Compound & Symmetry & Functional & Remark & Result \\
\hline
CrMo$_2$Ta & P4mm & r2SCAN & - & net moment 0.00 μB per atom \\
YRhAl & P-62m & r2SCAN & - & energy of formation -0.92 eV per atom \\
MoVPtSe$_6$ & Cm & HSE06 & - & calculated band gap 0.00 eV \\
rhombohedral Al$_2$O$_3$(01$\bar{1}$2) with a trigonal HfTe$_2$(0001) overlayer, coincidence cell 2 & - & r²SCAN+rVV10 & this method failed a lab check: work of separation & work of separation 0.384 J/m² \\